Calculated properties

| formula | symmetry | system | theory | result |
|---|---|---|---|---|
| BaHfAu2Ga2 | P-6m2 | - | r²SCAN | resistivity times mean free path along worst axis 34.3 ×10⁻¹⁶ Ω m² |
| Ta2IrNi8 | C2/m | +1.5% biaxial strain in the (001) plane, other dimensions held | r²SCAN | mean distance to the nearest neighbour 2.511 Å; shortest distance from Ni to its first shell of neighbours 2.473 Å; longest distance from Ni to its first shell of neighbours 2.697 Å |